Computed values

SrCrO3 (P21/m) by r²SCAN+U shifted to the HSE06 gap → calculated energy difference ΔE (absorption onset minus band gap) 0.19 eV, photon energy at which the direct absorption coefficient reaches 10 μm⁻¹ 2.29 eV, α at 589 nm (direct transitions only) 0.79 per μm, ideal solar cell efficiency for a 0.5 μm thick absorber with direct absorption only 20.0 %
Ba4AsPI2 (P2/m) by r²SCAN+rVV10 shifted to the HSE06 gap → calculated energy difference ΔE (absorption onset minus band gap) 0.05 eV, photon energy at which the direct absorption coefficient reaches 10 μm⁻¹ 2.51 eV, α at 589 nm (direct transitions only) 5.5 per μm, ideal solar cell efficiency for a 0.5 μm thick absorber with direct absorption only 25.2 %
orthorhombic Ba₂HgSb₂ (Cmc2₁) by r²SCAN shifted to the HSE06 gap + SOC → calculated energy difference ΔE (absorption onset minus band gap) 0.14 eV, photon energy at which the direct absorption coefficient reaches 10 μm⁻¹ 1.65 eV, α at 589 nm (direct transitions only) 30 per μm, ideal solar cell efficiency for a 0.5 μm thick absorber with direct absorption only 10.1 %
KAg2ReBr8 (P-1) by r²SCAN+rVV10 shifted to the HSE06 gap → calculated energy difference ΔE (absorption onset minus band gap) 0.02 eV, photon energy at which the direct absorption coefficient reaches 10 μm⁻¹ 0.61 eV, ideal solar cell efficiency for a 0.5 μm thick absorber with direct absorption only 16.0 %
orthorhombic Cu₂CdGeSe₂S₂ (Fmm2) by r²SCAN shifted to the HSE06 gap → calculated energy difference ΔE (absorption onset minus band gap) 0.04 eV, photon energy at which the direct absorption coefficient reaches 10 μm⁻¹ 2.18 eV, α at 589 nm (direct transitions only) 8.8 per μm, ideal solar cell efficiency for a 0.5 μm thick absorber with direct absorption only 31.6 %
trigonal BaCrAsO₆ (P312) by r²SCAN+U shifted to the HSE06 gap → calculated energy difference ΔE (absorption onset minus band gap) 0.07 eV, photon energy at which the direct absorption coefficient reaches 10 μm⁻¹ 3.43 eV, α at 589 nm (direct transitions only) 0.00 per μm, ideal solar cell efficiency for a 0.5 μm thick absorber with direct absorption only 8.3 %
Fr4AgBr3 (Cmmm) by r²SCAN+rVV10 shifted to the HSE06 gap → calculated energy difference ΔE (absorption onset minus band gap) 0.31 eV, photon energy at which the direct absorption coefficient reaches 10 μm⁻¹ 2.66 eV, α at 589 nm (direct transitions only) 0.00 per μm, ideal solar cell efficiency for a 0.5 μm thick absorber with direct absorption only 8.6 %
tetragonal Tl₂HgSnTe₄ (I4̄2m) by r²SCAN shifted to the HSE06 gap + SOC → calculated energy difference ΔE (absorption onset minus band gap) 0.48 eV, photon energy at which the direct absorption coefficient reaches 10 μm⁻¹ 1.41 eV, α at 589 nm (direct transitions only) 28 per μm, ideal solar cell efficiency for a 0.5 μm thick absorber with direct absorption only 7.1 %
CsRb3Mg2Sn2 (Pm) by r²SCAN shifted to the HSE06 gap → calculated energy difference ΔE (absorption onset minus band gap) 0.39 eV, photon energy at which the direct absorption coefficient reaches 10 μm⁻¹ 1.49 eV, α at 589 nm (direct transitions only) 56 per μm, ideal solar cell efficiency for a 0.5 μm thick absorber with direct absorption only 11.2 %
Mn3Pa2O8 (C2/m) by r²SCAN+U shifted to the HSE06 gap → calculated energy difference ΔE (absorption onset minus band gap) 0.11 eV, photon energy at which the direct absorption coefficient reaches 10 μm⁻¹ 3.31 eV, α at 589 nm (direct transitions only) 0.00 per μm, ideal solar cell efficiency for a 0.5 μm thick absorber with direct absorption only 8.0 %
Li4NiNbO6 (C2) by r²SCAN+U shifted to the HSE06 gap → calculated energy difference ΔE (absorption onset minus band gap) 0.24 eV, photon energy at which the direct absorption coefficient reaches 10 μm⁻¹ 3.25 eV, α at 589 nm (direct transitions only) 0.00 per μm, ideal solar cell efficiency for a 0.5 μm thick absorber with direct absorption only 6.4 %
monoclinic I₂Cl (C2) by r²SCAN+rVV10 shifted to the HSE06 gap → calculated energy difference ΔE (absorption onset minus band gap) 0.18 eV, photon energy at which the direct absorption coefficient reaches 10 μm⁻¹ 2.58 eV, α at 589 nm (direct transitions only) 0.00 per μm, ideal solar cell efficiency for a 0.5 μm thick absorber with direct absorption only 12.6 %
CuInZrS3 (P21/m) by r²SCAN shifted to the HSE06 gap → calculated energy difference ΔE (absorption onset minus band gap) 0.38 eV, photon energy at which the direct absorption coefficient reaches 10 μm⁻¹ 2.26 eV, α at 589 nm (direct transitions only) 4.8 per μm, ideal solar cell efficiency for a 0.5 μm thick absorber with direct absorption only 24.3 %
K3CeV2O8 (P-3m1) by r²SCAN+U shifted to the HSE06 gap → calculated energy difference ΔE (absorption onset minus band gap) 3.08 eV, photon energy at which the direct absorption coefficient reaches 10 μm⁻¹ 5.91 eV, α at 589 nm (direct transitions only) 0.00 per μm, ideal solar cell efficiency for a 0.5 μm thick absorber with direct absorption only 1.1 %
orthorhombic AgF₃ (Pnma) by r²SCAN shifted to the HSE06 gap → calculated energy difference ΔE (absorption onset minus band gap) 0.27 eV, photon energy at which the direct absorption coefficient reaches 10 μm⁻¹ 2.37 eV, α at 589 nm (direct transitions only) 0.00 per μm, ideal solar cell efficiency for a 0.5 μm thick absorber with direct absorption only 13.4 %
orthorhombic Ag₂SnSeS₂ (Cmc2₁) by r²SCAN+rVV10 shifted to the HSE06 gap → calculated energy difference ΔE (absorption onset minus band gap) 0.02 eV, photon energy at which the direct absorption coefficient reaches 10 μm⁻¹ 2.01 eV, α at 589 nm (direct transitions only) 12 per μm, ideal solar cell efficiency for a 0.5 μm thick absorber with direct absorption only 30.9 %
LiYMo3O8 (P3m1) by r²SCAN+U shifted to the HSE06 gap → calculated energy difference ΔE (absorption onset minus band gap) 0.52 eV, photon energy at which the direct absorption coefficient reaches 10 μm⁻¹ 3.80 eV, α at 589 nm (direct transitions only) 1.6 per μm, ideal solar cell efficiency for a 0.5 μm thick absorber with direct absorption only 16.3 %
Fr2AgCuF6 (I4/mmm) by r²SCAN shifted to the HSE06 gap → calculated energy difference ΔE (absorption onset minus band gap) 0.24 eV, photon energy at which the direct absorption coefficient reaches 10 μm⁻¹ 2.13 eV, ideal solar cell efficiency for a 0.5 μm thick absorber with direct absorption only 18.1 %
Bi2SbS4I (C2/m) by r²SCAN shifted to the HSE06 gap + SOC → calculated energy difference ΔE (absorption onset minus band gap) 0.43 eV, photon energy at which the direct absorption coefficient reaches 10 μm⁻¹ 1.37 eV, α at 589 nm (direct transitions only) 30 per μm, ideal solar cell efficiency for a 0.5 μm thick absorber with direct absorption only 8.9 %
orthorhombic AgPb₂PaS₅ (Cmc2₁) by r²SCAN+rVV10 shifted to the HSE06 gap → calculated energy difference ΔE (absorption onset minus band gap) 0.35 eV, photon energy at which the direct absorption coefficient reaches 10 μm⁻¹ 2.77 eV, α at 589 nm (direct transitions only) 0.00 per μm, ideal solar cell efficiency for a 0.5 μm thick absorber with direct absorption only 12.8 %
Zn3In2O6 (P21/m) by r²SCAN shifted to the HSE06 gap → calculated energy difference ΔE (absorption onset minus band gap) 0.03 eV, photon energy at which the direct absorption coefficient reaches 10 μm⁻¹ 3.59 eV, α at 589 nm (direct transitions only) 0.00 per μm, ideal solar cell efficiency for a 0.5 μm thick absorber with direct absorption only 13.0 %
Gd2ReO5 (I4/m) by r²SCAN shifted to the HSE06 gap → calculated energy difference ΔE (absorption onset minus band gap) 0.08 eV, photon energy at which the direct absorption coefficient reaches 10 μm⁻¹ 3.76 eV, α at 589 nm (direct transitions only) 0.40 per μm, ideal solar cell efficiency for a 0.5 μm thick absorber with direct absorption only 16.7 %
trigonal CaCoOsO₆ (P312) by r²SCAN+U shifted to the HSE06 gap → calculated energy difference ΔE (absorption onset minus band gap) 0.06 eV, photon energy at which the direct absorption coefficient reaches 10 μm⁻¹ 2.16 eV, α at 589 nm (direct transitions only) 4.3 per μm, ideal solar cell efficiency for a 0.5 μm thick absorber with direct absorption only 28.5 %
monoclinic CeSnBr₆ (C2/m) by r²SCAN+rVV10 shifted to the HSE06 gap → calculated energy difference ΔE (absorption onset minus band gap) 0.41 eV, photon energy at which the direct absorption coefficient reaches 10 μm⁻¹ 1.77 eV, α at 589 nm (direct transitions only) 32 per μm, ideal solar cell efficiency for a 0.5 μm thick absorber with direct absorption only 20.2 %
monoclinic ordered Cs₁.₅K₀.₅CdPb (Pm) by r²SCAN shifted to the HSE06 gap + SOC → calculated energy difference ΔE (absorption onset minus band gap) 0.28 eV, photon energy at which the direct absorption coefficient reaches 10 μm⁻¹ 1.27 eV, α at 589 nm (direct transitions only) 59 per μm, ideal solar cell efficiency for a 0.5 μm thick absorber with direct absorption only 10.3 %
monoclinic Na₂CaOsO₆ (P2₁/c) by r²SCAN shifted to the HSE06 gap → calculated energy difference ΔE (absorption onset minus band gap) 0.26 eV, photon energy at which the direct absorption coefficient reaches 10 μm⁻¹ 2.81 eV, α at 589 nm (direct transitions only) 0.00 per μm, ideal solar cell efficiency for a 0.5 μm thick absorber with direct absorption only 11.6 %
rhombohedral Ba₂MnPdO₆ (R3̄m) by r²SCAN+U shifted to the HSE06 gap → calculated energy difference ΔE (absorption onset minus band gap) 0.05 eV, photon energy at which the direct absorption coefficient reaches 10 μm⁻¹ 1.94 eV, α at 589 nm (direct transitions only) 20 per μm, ideal solar cell efficiency for a 0.5 μm thick absorber with direct absorption only 27.3 %
monoclinic YAlSe₃ (Cm) by r²SCAN+rVV10 shifted to the HSE06 gap → calculated energy difference ΔE (absorption onset minus band gap) 0.39 eV, photon energy at which the direct absorption coefficient reaches 10 μm⁻¹ 3.56 eV, α at 589 nm (direct transitions only) 0.00 per μm, ideal solar cell efficiency for a 0.5 μm thick absorber with direct absorption only 11.6 %
Rb2TeSe4 (C2/m) by r²SCAN+rVV10 shifted to the HSE06 gap → calculated energy difference ΔE (absorption onset minus band gap) 0.13 eV, photon energy at which the direct absorption coefficient reaches 10 μm⁻¹ 2.09 eV, α at 589 nm (direct transitions only) 11 per μm, ideal solar cell efficiency for a 0.5 μm thick absorber with direct absorption only 24.5 %
triclinic C₃₂H₂₄N₂O₁₄Rh₂ (P1̄) by r²SCAN+rVV10 shifted to the HSE06 gap → calculated energy difference ΔE (absorption onset minus band gap) 0.19 eV, photon energy at which the direct absorption coefficient reaches 10 μm⁻¹ 3.14 eV, α at 589 nm (direct transitions only) 0.21 per μm, ideal solar cell efficiency for a 0.5 μm thick absorber with direct absorption only 6.5 %
rhombohedral K₃AgU₃S₈ (R3̄m) by r²SCAN+rVV10 shifted to the HSE06 gap → calculated energy difference ΔE (absorption onset minus band gap) 0.07 eV, photon energy at which the direct absorption coefficient reaches 10 μm⁻¹ 2.23 eV, α at 589 nm (direct transitions only) 0.00 per μm, ideal solar cell efficiency for a 0.5 μm thick absorber with direct absorption only 18.2 %
monoclinic KCr₅S₈ (C2/m) by r²SCAN shifted to the HSE06 gap → calculated energy difference ΔE (absorption onset minus band gap) 0.35 eV, photon energy at which the direct absorption coefficient reaches 10 μm⁻¹ 2.54 eV, α at 589 nm (direct transitions only) 0.00 per μm, ideal solar cell efficiency for a 0.5 μm thick absorber with direct absorption only 14.7 %